Compound  Space group  Method  Result
Cl6 Eu5 O4 Si1  C2/c, no. 15  r²SCAN  rate of change of the band gap with pressure 62.0 meV/GPa; calculated dE_g/d ln V -2.65 eV; calculated logarithmic volume derivative of the minimum direct bandgap -2.65 eV; d ln M/d ln V 0.00; bulk modulus −V(∂P/∂V) 42.7 GPa
F6 O6 Sb4 Zn3  I$\bar{4}$3m, no. 217  r²SCAN  rate of change of the band gap with pressure -57.1 meV/GPa; calculated dE_g/d ln V 4.64 eV; calculated logarithmic volume derivative of the minimum direct bandgap 4.01 eV; bulk modulus −V(∂P/∂V) 81.3 GPa
alpha-AgSO4  C2/c  r²SCAN  rate of change of the band gap with pressure -27.5 meV/GPa; calculated dE_g/d ln V 0.82 eV; calculated logarithmic volume derivative of the minimum direct bandgap 0.08 eV; d ln M/d ln V -0.11; bulk modulus −V(∂P/∂V) 29.8 GPa
CuZn2F6  P21/c  r²SCAN  rate of change of the band gap with pressure -50.9 meV/GPa; calculated dE_g/d ln V 2.90 eV; calculated logarithmic volume derivative of the minimum direct bandgap 2.77 eV; d ln M/d ln V 0.13; bulk modulus −V(∂P/∂V) 57.1 GPa
Co1 Cu1 F6 Ni1  C2/c, no. 15  r²SCAN+U  rate of change of the band gap with pressure -29.8 meV/GPa; calculated dE_g/d ln V 2.80 eV; d ln M/d ln V 0.03; bulk modulus −V(∂P/∂V) 93.8 GPa
Cl6 Rb3 Sc1  Fm$\bar{3}$m, no. 225  r²SCAN+rVV10  rate of change of the band gap with pressure 54.4 meV/GPa; calculated dE_g/d ln V -1.14 eV; calculated logarithmic volume derivative of the minimum direct bandgap -1.16 eV; bulk modulus −V(∂P/∂V) 21.0 GPa
Hg1 O6 V2  Pbca, no. 61  r²SCAN  rate of change of the band gap with pressure 16.3 meV/GPa; calculated dE_g/d ln V -1.57 eV; calculated logarithmic volume derivative of the minimum direct bandgap -1.63 eV; bulk modulus −V(∂P/∂V) 96.2 GPa
Ge1 N2 Zn1  P2$_{1}$/c, no. 14  r²SCAN  rate of change of the band gap with pressure 31.9 meV/GPa; calculated dE_g/d ln V -5.33 eV; calculated logarithmic volume derivative of the minimum direct bandgap -5.33 eV; bulk modulus −V(∂P/∂V) 167 GPa